DFT results

Compound & Symmetry & Theory & Result \\
\hline
rhombohedral strontium hafnium sulfide (SrHfS₃) & R3̄ & r2SCAN+SOC & band gap Eg including spin-orbit coupling (r2SCAN) 2.75 eV \\
triclinic C₁₁H₂₀N₂O₄ & P1̄ & r2SCAN+rVV10 & convex hull distance ΔE_hull 211 meV atom⁻¹; E_coh 4.39 eV per atom; density ρ 1.50 g/cm³ \\